Task: estimate the HSE06 result for Ga5AlN3As3 in #156 (remark: doubtful: it includes the strain energy of another functional's geometry).
Answer: formation energy -0.2 eV/atom

Task: estimate the r²SCAN result for Tl3ClBr2 in #164.
Answer: formation energy -1.1 eV/atom

Task: estimate the LDA result for Ti6Tl2O in #225 (remark: doubtful: it includes the strain energy of another functional's geometry).
Answer: formation energy -0.8 eV/atom

Task: estimate the LDA result for TlLiCd3O4 in #8 (remark: doubtful: it includes the strain energy of another functional's geometry).
Answer: formation energy -1.2 eV/atom